DFT results

Calculations on K3P3W (P213, No. 198) with r2SCAN+rVV10 yield a total magnetic moment per atom of 0.0 μB/atom.
With r2SCAN+U+rVV10, we obtain for Cl4CoNi (Imma, No. 74) a total magnetic moment per atom of 0.8 μB/atom.
With r2SCAN+U+rVV10, we obtain for Cl6Cs2LiMn (P4/mmm, No. 123) a total magnetic moment per atom of 0.0 μB/atom.
Calculations on Mg2PtRu3Ta2 (P42/mcm, No. 132) with GGA-PBE yield a total magnetic moment per atom of 0.0 μB/atom.
Calculations on F9Rb2Sn3Tl (Amm2, No. 38) with r²SCAN yield a total magnetic moment per atom of 0.0 μB/atom.
Calculations on magnesium hydroxide fluoride (Mg(OH)F) (Pmn21, No. 31) with HSE yield a total magnetic moment per atom of 0.0 μB/atom.
Calculations on Ni2AlSi3 (C2221) with r²SCAN yield a total magnetic moment per atom of 0.0 μB/atom.
With r²SCAN, we obtain for RbMo3O6S2 (C2/m) a total magnetic moment per atom of 0.0 μB/atom.